Computed values

Ca4SbBr5 in P2/m / strained cells' stresses (r²SCAN+rVV10) / longitudinal modulus, as AMSET was given it 33 GPa
ordered HgAs0.75P1.25 in P1 / strained cells' stresses (r²SCAN+rVV10) / longitudinal modulus, as AMSET was given it 56 GPa
Ga2Se5 in Pnn2, temperature: 900, bands: hse06, carriers: holes, doping: 19 / strained cells' stresses (r²SCAN) / longitudinal modulus, as AMSET was given it 46 GPa
PbSnTe2 in R-3m / strained cells' stresses (r²SCAN+rVV10) / longitudinal modulus, as AMSET was given it 85 GPa
CdGaSbTe in R3m / strained cells' stresses (r²SCAN+rVV10) / longitudinal modulus, as AMSET was given it 78 GPa
AgHg2AlTe4 in I-42m, temperature: 300, bands: hse06, carriers: holes, doping: 19 / strained cells' stresses (r²SCAN+rVV10) / longitudinal modulus, as AMSET was given it 66 GPa
Rb2As3 in Fmmm / strained cells' stresses (r²SCAN+rVV10) / longitudinal modulus, as AMSET was given it 27 GPa
AgCuAl2S4 in I-4, temperature: 600, bands: hse06, carriers: holes, doping: 19 / strained cells' stresses (r²SCAN) / longitudinal modulus, as AMSET was given it 117 GPa
BiGeTe3 in R-3, temperature: 600, bands: hse06, carriers: electrons, doping: 19 / strained cells' stresses (r²SCAN+rVV10) / longitudinal modulus, as AMSET was given it 43 GPa
tin(II) telluride in Pnma, temperature: 300, bands: hse06, carriers: holes, doping: 19 / strained cells' stresses (r²SCAN+rVV10) / longitudinal modulus, as AMSET was given it 46 GPa